| Formula | Space group | System | Theory | Remark | Result |
|---|---|---|---|---|---|
| NaIn(SeO$_{4}$)$_{2}$ | C2/m | - | DFT (r2SCAN) | - | electrons per atom (filled shells, In 5s) 0.5; band centre from the valence band top (filled shells, In 5s) -6.03 eV; electrons per atom (filled shells, In 5p) 0.7; band centre from the valence band top (filled shells, In 5p) -4.64 eV; electrons per atom (filled shells, Se 4p) 1.4; band centre from the valence band top (filled shells, Se 4p) -5.36 eV |
| Be4Te3Se | Amm2 | +2% biaxial strain in the (010) plane | GFN1-xTB (tight binding) | - | lowest optical phonon at the zone centre (negative if imaginary) 44.28 cm⁻¹ |
| melt-quenched amorphous SbSe$_{4}$ | - | - | r²SCAN+rVV10 | a learned potential made the glass | density 4.779 g/cm³; mean coordination 2.30; formation energy -0.0289 eV/atom |
| Zr$_{2}$AuAl | I4/mmm | - | DFT (r2SCAN) | - | field gradient Vzz (Zr) 0.91 ×10²¹ V/m²; field gradient's asymmetry (Zr) 0.00; quadrupole coupling size (Zr) 3.89 MHz; highest NQR line (Zr) 1.17 MHz; field gradient Vzz (Al) -3.23 ×10²¹ V/m²; field gradient's asymmetry (Al) 0.00 |
| Ba$_{3}$LaLuS$_{6}$ | R$\bar{3}$c | - | r²SCAN+rVV10 | - | distance to the next valence band 0.00 eV |
| tin sesquioxide (Sn$_{2}$O$_{3}$) | R$\bar{3}$ | nanosheet, 2-layer | r²SCAN+rVV10 | - | hole mass (harmonic mean over directions) 2.622 m_e |
| ScHfZr14 | Amm2 | - | DFT (r2SCAN) | - | states at the Fermi level per eV per atom of its element (Sc 3d) 0.68; states at the Fermi level per eV per atom of its element (Hf 5d) 0.87; states at the Fermi level per eV per atom of its element (Zr 4d) 0.85 |
| Ca$_{3}$HfTa$_{3}$N$_{8}$ | R$\bar{3}$m | - | DFT (r2SCAN) | - | unscreened plasma energy of free electrons 3.16 eV; least unscreened plasma energy over polarisations 2.90 eV; lowest plasmon 1.13 eV; width of clear window above plasmon 0.03 eV; sunlight absorbed by an opaque piece 69 %; daylight through a 10 nm film 78 % |
| MnCr$_{2}$TiSe$_{6}$ | R3 | - | r²SCAN shifted to the HSE06 gap | - | refractive index at 589 nm (across c) 3.06; refractive index at 589 nm (along c) 2.81 |
| AgMnSbO$_{4}$F$_{2}$ | P2$_{1}$/c | - | r²SCAN+U+rVV10 | - | density 5.91 g/cm³; energy above competing phases 30 meV/atom |
| La$_{2}$OS$_{2}$ | Cmc2$_{1}$ | at a temperature of 600 K | DFT (r2SCAN) | - | median speed (heat carriers along the worst direction) 1.9 km/s; median lifetime (heat carriers along the worst direction) 5.0 ps |
| Ni$_{2}$PdGa | P4/mmm | - | DFT (r2SCAN) | - | magnetisation 0.22 T; spin polarisation at Fermi level -63 % |